DFT results

## Na2ZrSeO6 (space group R-3)
MS1 results
remark: doubtful: the cell isn't fully relaxed
conventional cell volume (hexagonal axes, 30 atoms): 335.5 Å³

## molybdic anhydride (space group P-1)
r2SCAN+rVV10 results
unit cell volume: 636.0 Å³
number of formula units Z: 12

## KNa(O2)2 (space group P2/c)
r²SCAN results
cell volume: 185.6 Å³
number of formula units Z: 2

## Ag-Pd compound Ag5Pd (space group P-62m)
HSEsol results
cell volume (Z = 1): 98.56 Å³

## lead(II) titanate (space group P4mm)
vdW-DF-cx results
conventional cell volume: 61.70 Å³
number of formula units Z: 1

## ordered Mg0.5Zn0.5O (space group Cm)
rigid-ion Morse (force field) results
cell volume V: 189.5 Å³
number of atoms in the cell: 16

## Cu2AlN2I (space group I-4m2)
PET-OMAD-S (machine-learned potential) results
unit cell volume (12 atoms): 156.4 Å³

## Cu2BeSiS3Se (space group Cm)
GGA-PBEsol results
conventional cell volume (16 atoms): 271.6 Å³
volume per atom: 16.98 Å³

## clathrate-I Ba4Au3Ge20
PBE0 results
unit cell volume (54 atoms): 1273 Å³
volume per atom: 23.58 Å³

## RhPI2 (space group P3m1)
MACE-MPA-0+D3(BJ) (machine-learned potential) results
unit cell volume: 104.0 Å³
number of atoms in the cell: 4

## rubidium strontium chromium oxide Rb2SrCr2O8 (space group R-3m)
PET-OMAD-S (machine-learned potential) results
cell volume (hexagonal axes): 612.8 Å³
number of atoms in the cell: 39

## Ir-Co compound IrCo3 (space group Cmmm)
GGA-PBEsol results
volume of the conventional unit cell: 91.81 Å³
number of formula units Z: 2

## Cd3SSe2 (space group P63mc)
PET-OMAD-S (machine-learned potential) results
cell volume V: 323.8 Å³
number of atoms in the cell: 12

## vanadium rhenium boride V3ReB4 (space group Pmm2)
r²SCAN results
unit cell volume: 73.44 Å³
number of formula units Z: 1

## yttrium aluminum nitride Y3AlN (space group Pm-3m)
OFR2 results
unit cell volume: 106.3 Å³
number of atoms in the cell: 5

## ZrPtAl (space group P63/mmc)
GGA-PBEsol results
cell volume: 101.0 Å³
number of formula units Z: 2

## Mo5B5Sb (space group Cmmm)
r²SCAN results
unit-cell volume (Z = 4): 542.5 Å³
volume per atom: 12.33 Å³

## titanium platinum palladium silicide Ti4Pt3PdSi8 (space group Pm)
r²SCAN results
cell volume: 250.1 Å³
number of formula units Z: 1
volume per atom: 15.63 Å³

## Y2O2(TeO3) (space group P21/c)
r²SCAN results
unit cell volume (Z = 4): 526.1 Å³
volume per atom: 16.44 Å³

## zinc-blende molybdenum mononitride
GGA-PBEsol results
volume of the conventional unit cell: 97.20 Å³
number of atoms in the cell: 8

## strontium zinc tin nitride Sr2Zn2SnN4 (space group R-3m)
r2SCAN+rVV10 results
cell volume V (hexagonal axes): 370.4 Å³
number of formula units Z: 3
volume per atom: 13.72 Å³

## wolframite-type magnesium molybdate
r²SCAN results
unit cell volume: 130.2 Å³
number of formula units Z: 2

## mercury phosphide HgP2 (space group I4122)
SOGGA results
cell volume V (Z = 4): 257.5 Å³

## copper palladium oxide CuPdO2 (space group Pmmm)
r²SCAN results
cell volume V (Z = 1): 46.72 Å³